First-principles data

W2V2CN3 [Cmmm] was studied in DFT-r2SCAN, where its volume of the unit cell equals 153.0 Å³, its number of formula units Z equals 2 and its volume per atom equals 9.561 Å³. In$_2$Ga$_2$AlAs$_5$ [I$\bar{4}$m2, tetragonal] was studied in PET-OMAD-S (machine-learned potential), where its cell volume (20 atoms) equals 497.3 Å³ and its volume per atom equals 24.87 Å³. wurtzite cuprous chloride [P6$_3$mc, hexagonal] was studied in DFT-PBE, where its conventional cell volume equals 79.95 Å³ and its number of formula units Z equals 2. YSF (yttrium sulfide fluoride) [Pnma, orthorhombic] was studied in PET-MAD-S 1.6 (machine-learned potential), where its unit cell volume (Z = 4) equals 246.2 Å³. Within DFT-PBE, HfVNb$_2$N$_4$ [P$\bar{6}$m2, hexagonal] is found to have a unit-cell volume (Z = 1) of 84.65 Å³ and a volume per atom of 10.58 Å³. Cd$_6$SeTe$_5$ [Pmm2, orthorhombic] was studied in DFT-HSE06, where its unit cell volume (Z = 1) equals 410.5 Å³. Within PBE+D3(BJ), Sb2Se2Te [R3m] is found to have a cell volume (hexagonal axes) of 418.3 Å³ and a number of formula units Z of 3. Hf$_2$Mn$_3$Ga [R$\bar{3}$m, rhombohedral] was studied in r2SCAN-L, where its unit-cell volume (hexagonal axes, Z = 3) equals 259.3 Å³ and its volume per atom equals 14.41 Å³. Sn$_3$Pb$_5$ [P$\bar{4}$3m, cubic] was studied in MS1, where its cell volume (8 atoms) equals 311.0 Å³ and its volume per atom equals 38.88 Å³. CaMg$_5$SnGeO$_2$ [Amm2, orthorhombic] was studied in DFT-r2SCAN, where its unit cell volume equals 332.6 Å³ and its number of atoms in the cell equals 20. NbNi [P2$_1$/m, monoclinic] was studied in PET-OMat-S (machine-learned potential), where its unit cell volume equals 57.66 Å³ and its number of atoms in the cell equals 4. Y6C3Se2S [C2/m] was studied in DFT-PBEsol, where its unit cell volume equals 459.0 Å³ and its number of formula units Z equals 2.